Simulation summary

Task: estimate the r2SCAN+rVV10 result for rhombohedral PtSe2 (R-3m, #166).
Answer: conventional cell volume (hexagonal axes, 9 atoms) 204.7 Å³